DFT results

According to r²SCAN+rVV10, Al<sub>4</sub>SrSe<sub>7</sub> in Pmn2<sub>1</sub> has an E<sub>hull</sub> of 49 meV/atom, a crystal binding energy relative to isolated atoms of 4.21 eV atom⁻¹ and a crystallographic density D<sub>x</sub> of 3.95 g/cm³.
At the DFT-r2SCAN level, W<sub>3</sub>La<sub>4</sub>N<sub>10</sub> in I4/mmm shows a density of states at the Fermi level of 0.18 per eV per atom.
According to r²SCAN+rVV10, Sr<sub>3</sub>As<sub>4</sub> in Fdd2 (300 K) has a wavenumber below which modes carry 50% of the heat in a polycrystal with 100 nm grains of 45 cm-1 and a wavenumber below which modes carry 90% of the heat in a polycrystal with 100 nm grains of 100 cm-1.
At the r²SCAN with HSE06 band edges level, Cl on O's site in Ti3Sn7O20 in Cmmm (site 8o at 0.2 0 0.3, in the growth that favours it most) (remark: further charges may be stable) shows a formation energy in the 0 charge state with the Fermi level at the valence band maximum of 2.97 eV.
According to r²SCAN+rVV10, Ti-Nb-Bi-Si-O glass (cation ratio Ti:Nb:Bi:Si = 58:23:14:5) (remark: a learned potential made the glass; this method failed its lab check; its conductivities tend to be low) has a thermal conductivity at 600 K from Allen-Feldman theory of 1.11 W m-1 K-1.
At the HSE06+D3 level, AlAgPo<sub>2</sub> in I-42d shows a cell volume per atom of 32 Å^3/atom.
At the r²SCAN+rVV10 level, uzonite (As<sub>4</sub>S<sub>5</sub>) shows an elastic stiffness constant C<sub>11</sub> of 21.9 GPa, an elastic stiffness constant C<sub>12</sub> of 9.4 GPa, an elastic stiffness constant C<sub>13</sub> of 10.6 GPa, an elastic stiffness constant C<sub>22</sub> of 20.2 GPa, an elastic stiffness constant C<sub>23</sub> of 11.1 GPa and an elastic stiffness constant C<sub>33</sub> of 25.9 GPa.
At the DFT-r2SCAN level, FeCuSr<sub>2</sub>O<sub>3</sub>S in P4/nmm shows a u<sub>rms</sub> of Sr along c at 298 K of 0.076 angstrom, a root-mean-square displacement of strontium perpendicular to the c axis at 298 K of 0.081 angstrom, a u<sub>rms</sub> of Cu along c at 298 K of 0.124 angstrom, a root-mean-square displacement of copper perpendicular to the c axis at 298 K of 0.134 angstrom, a u<sub>rms</sub> of Fe along c at 298 K of 0.073 angstrom and a root-mean-square displacement of iron perpendicular to the c axis at 298 K of 0.064 angstrom.
At the DFT-r2SCAN level, the 99Ru Mössbauer spectrum of Y5Ru4In in P4/mmm shows an average isomer shift relative to Ru metal of -0.18 mm/s.
At the rVV10 level, SnZr<sub>2</sub>S<sub>5</sub>Se in P3m1 shows a min. optical phonon freq. at Γ (imag. as negative) of 23.58 cm-1.
According to DFT-r2SCAN, Ga<sub>3</sub>AuLa<sub>3</sub>Ge<sub>2</sub> in P-62m has a reflectance at a wavelength of 450 nm of 57 %, a reflectance at a wavelength of 550 nm of 60 %, a reflectance at a wavelength of 633 nm of 58 % and a reflectance at a wavelength of 650 nm of 58 %.
At the DFT-PBEsol level, SnPb<sub>5</sub>S<sub>5</sub>Se in P3m1 (remark: doubtful: the gap is so narrow that the bands may be crossed or inverted) shows a calculated E<sub>g</sub> (direct) of 0.066 eV.
According to r²SCAN shifted to the HSE06 gap, BaGeTeO<sub>6</sub> in P-31c has an ordinary index n<sub>o</sub> at 589 nm (E ⊥ c) of 1.82 and a real part of the refractive index for E ∥ c at 589 nm of 1.79.
At the DFT-r2SCAN level, CuIn8 in I4/mmm shows a 3d orbital population per Cu atom (occupied states) of 9.8, an occupied Cu 3d band centre relative to E<sub>F</sub> of -2.66 eV, a 5s orbital population per In atom (occupied states) of 1.3, an occupied In 5s band centre relative to E<sub>F</sub> of -4.63 eV, a 5p orbital population per In atom (occupied states) of 1.8 and an occupied In 5p band centre relative to E<sub>F</sub> of -3.71 eV.
At the DFT-r2SCAN level, HgNd<sub>2</sub>O<sub>4</sub> in C2/m (600 K) shows a median heat-carrier MFP of 34 nm, a κ-weighted median phonon speed of 2.2 km/s and a median heat-carrier lifetime of 15 ps.
According to r²SCAN+rVV10, β-GaBr<sub>2</sub> has a K/G of 2.97, a longitudinal sound velocity of 2.15 km/s, a transverse sound velocity of 1.04 km/s, a Debye sound velocity v<sub>D</sub> of 1.16 km/s, a characteristic Debye temperature Θ of 111 K and a minimum lattice thermal conductivity of 0.24 W m-1 K-1.